Calculated properties

[r2SCAN+U] Cr2GeO5 (P4_1): net magnetic moment = 0.00 μB/formula unit
[DFT-r2SCAN] B4Fe3Mn (Pm): net magnetic moment = 7.50 μB/formula unit
[DFT (LDA)] Pu4BiSb3 (Pm-3m) (remark: another spin order may be lower): net magnetic moment = 20.05 μB/formula unit
[DFT-PBEsol] AlCdLi2 (F-43m): net magnetic moment = 0.00 μB/formula unit
[DFT-PBEsol] TiFeH4 (P4/mmm): net magnetic moment = 0.00 μB/formula unit
[DFT-r2SCAN] Mn2V3 (R-3m): net magnetic moment = 0.00 μB/formula unit
[r2SCAN+rVV10] AsIn4P3 (Amm2): net magnetic moment = 0.00 μB/formula unit
[AM05] Ce7Ni3 (P6_3mc): net magnetic moment = 0.00 μB/formula unit